First-principles data

Q: What does r2SCAN+rVV10 give for Bi3LiSn (P21/m, #11)?
A: The net moment per formula unit is 0.00 μB.

Q: What does HSE06 give for BaInGaS4 (I-4)?
A: The total spin moment is 0.00 μB/formula unit.

Q: What does r²SCAN give for LuVO3 (R-3)?
A: The net moment per formula unit is 2.0 μB.

Q: What does r2SCAN+rVV10 give for La3Mg7Sn4 (C2/m)?
A: The total magnetic moment is 0.00 μB/formula unit.

Task: estimate the r²SCAN result for Ag3Cl6Rh (R3, #146).
Answer: net moment per formula unit 0.00 μB

Q: What does r2SCAN+rVV10 give for GaKTe2 (I4/mcm, #140)?
A: The net moment is 0.00 μB/formula unit.

Q: What does r2SCAN+D4 give for C4Cl6N2 (P-1, #2)?
A: The total spin moment is 0.00 μB per formula unit.

Task: estimate the r2SCAN+rVV10 result for Cl6CoCs2Hg (I4/mmm, #139).
Answer: total magnetic moment per formula unit 0.00 μB

Task: estimate the rMS-RPBEl result for Mn2SiSnY (I4mm, #107) (remark: not the ground state).
Answer: net moment per formula unit 4.27 μB

Task: estimate the r2SCAN+rVV10 result for Pb3SnTe4 (Pm-3m, #221).
Answer: magnetic moment per formula unit 0.00 μB

Q: What does r2SCAN+rVV10 give for ClCs (Amm2, #38)?
A: The total magnetization is 0.00 μB per formula unit.

Task: estimate the PBE result for BaLa2MnTe5 (I4/mcm).
Answer: magnetic moment 0.00 μB per formula unit